We ran r²SCAN on Hf2Os3Al (R-3m) and found that its unit cell volume (hexagonal axes, Z = 3) is 296.5 Å³.

We ran LAK on CdGeN2 (I-42d) and found that its conventional cell volume (16 atoms) is 219.4 Å³ and its volume per atom is 13.71 Å³.

We ran MACE-MPA-0 (machine-learned potential) on copper nickel iodide (Cu2NiI4) (I-42m) and found that its unit cell volume (Z = 2) is 441.0 Å³.

We ran r²SCAN on neodymium iron iridium oxide (Nd2FeIrO6) (P2_1/c) and found that its unit cell volume (20 atoms) is 242.8 Å³.

We ran PBEsol on Ir2Co2PbGeO12 (P31m) (remark: doubtful) and found that its volume of the conventional unit cell is 188.1 Å³ and its number of atoms in the cell is 18.

When cadmium manganese sulfide (CdMn2S4) (I4_1/amd) is calculated with r2SCAN+rVV10, the unit cell volume is 557.2 Å³, the number of atoms in the cell is 28 and the volume per atom is 19.90 Å³.

We ran LDA on molybdenum rhenium selenide (Mo3ReSe8) (Pmm2) and found that its unit cell volume (12 atoms) is 232.4 Å³ and its volume per atom is 19.37 Å³.

When InGaAlN3 (Cc) is calculated with PBEsol, the unit cell volume (Z = 4) is 293.5 Å³.

When CdBeSeTe (P3m1) is calculated with PBE, the volume of the conventional unit cell (Z = 1) is 104.1 Å³.

We ran PBEsol on In2Ga4P3As3 (Cm) and found that its unit-cell volume is 558.2 Å³ and its number of atoms in the cell is 24.

When MgNi2Cu3 (P6/mmm) is calculated with HSE12s, the unit cell volume (Z = 1) is 80.36 Å³.

We ran r2SCAN+rVV10 on silver cadmium gallium telluride (AgCdGaTe3) (Cc) and found that its volume of the conventional unit cell (Z = 4) is 760.3 Å³.

When NaEu(SeO4)2 (P-1) is calculated with r²SCAN, the unit cell volume is 332.2 Å³ and the number of atoms in the cell is 24.

When indium gallium aluminum selenide (In2GaAlSe6) (C2/c) is calculated with r²SCAN, the cell volume is 1063 Å³ and the number of formula units Z is 4.

When Ba4AsSe2I (P2/m) is calculated with PET-OMat-S+D3(BJ) (machine-learned potential), the conventional cell volume is 305.0 Å³, the number of atoms in the cell is 8 and the volume per atom is 38.12 Å³.

When PtCu (Pm-3m) is calculated with r²SCAN, the cell volume is 26.77 Å³ and the number of formula units Z is 1.